Computed values

Ta2Ru3Sn2 in R3m was studied in DFT (r2SCAN), where its largest linear electro-optic coefficient equals 2.32 pm/V, its maximum electro-optic figure of merit n³r equals 267 pm/V and its maximum n³r/ε with ε along the applied field equals 5.80 pm/V.